DFT results

CaAl2Ge2O8 in No. 147 was studied in rigid-ion Morse (force field), where its cell volume equals 173.6 Å³ and its number of atoms in the cell equals 13.
Within r2SCAN+rVV10, indium(I) sulfide in No. 164 is found to have a cell volume of 74.28 Å³ and a number of atoms in the cell of 3.
Within r²SCAN, Co4Ni15Zn in P4/mmm is found to have a cell volume (20 atoms) of 213.8 Å³.
the hafnium molybdenum boride HfMoB2 in No. 38 was studied in r²SCAN, where its cell volume equals 91.20 Å³ and its number of formula units Z equals 2.
the Ru-Pd compound RuPd in No. 164 was studied in MS-B86bl, where its cell volume (4 atoms) equals 56.47 Å³ and its volume per atom equals 14.12 Å³.
Within r²SCAN, In2Ga2Al2Sb5As in No. 1 is found to have a cell volume of 357.7 Å³ and a number of atoms in the cell of 12.
LiCl·2H2O in No. 14 was studied in r2SCAN+rVV10, where its cell volume (Z = 4) equals 306.2 Å³ and its volume per atom equals 9.570 Å³.
sodium tetraiodoindate in No. 82 was studied in HSE06, where its cell volume (Z = 2) equals 638.0 Å³.
the tantalum molybdenum nitride Ta2MoN in No. 51 was studied in r²SCAN, where its cell volume equals 442.6 Å³ and its number of formula units Z equals 8.
Within HSE06, Ba2RuSnO6 in P4/mmm (remark: doubtful) is found to have a cell volume of 133.6 Å³ and a number of atoms in the cell of 10.
Within PBE0, lithium aluminum chloride in No. 14 is found to have a cell volume of 714.7 Å³ and a number of formula units Z of 4.
Ni(SO4)2 in No. 146 was studied in r2SCAN+U, where its cell volume (hexagonal axes, 99 atoms) equals 1346 Å³.